First-principles data

At the r²SCAN level, Mo3Se2S4 [C2/c] shows a conventional cell volume of 720.7 Å³, a number of formula units Z of 4 and a volume per atom of 20.02 Å³.